| Compound | Space group | Theory | Frequency of the highest optical mode at Γ calculated with the HSE06 hybrid functional, neglecting LO–TO splitting [cm-1] | HSE06 integrated intensity of the strongest infrared band [km/mol per formula unit] | Volume-normalized sum of all IR mode intensities calculated with HSE06 [km/mol per Å³] | Fraction of the total IR intensity in the strongest line (HSE06) [%] | Position of the strongest IR peak (HSE06) [cm-1] |
|---|---|---|---|---|---|---|---|
| PdF2-type NiF2 | Pa-3 | hybrid DFT (HSE06) | 451 | 457 | 21.37 | 69 | 346 |